Q: What does HSE give for tetragonal BaCo$_2$O$_3$ (space group I4$_1$/amd, no. 141)?
A: The mean AM spin splitting at the HSE06 level is 0.045 eV.